Calculated properties

Task: estimate the r²SCAN result for oP10-iron tetraboride.
Answer: mean imaginary part of the interband dielectric function from 800 to 2500 nm 18

Task: estimate the r²SCAN result for IrNi4Ti5 [P4/mmm].
Answer: mean imaginary part of the interband dielectric function from 800 to 2500 nm 42

Q: What does r²SCAN give for Rh4MnSc3 [P4/mmm]?
A: The mean imaginary part of the interband dielectric function from 800 to 2500 nm is 48.

Q: What does r²SCAN give for Nb2Ti2C3 [C2/m]?
A: The mean imaginary part of the interband dielectric function from 800 to 2500 nm is 32.

Q: What does r²SCAN give for ZnF3 [Pm-3m]?
A: The mean imaginary part of the interband dielectric function from 800 to 2500 nm is 8.8.

Q: What does r²SCAN give for Pr2Al3Ge4 [Cmce]?
A: The mean imaginary part of the interband dielectric function from 800 to 2500 nm is 43.

Q: What does r²SCAN give for SnRu3Nb2 [Cmmm]?
A: The mean imaginary part of the interband dielectric function from 800 to 2500 nm is 21.

Task: estimate the r²SCAN result for Ga3Zn4La2Si [P-4m2].
Answer: mean imaginary part of the interband dielectric function from 800 to 2500 nm 42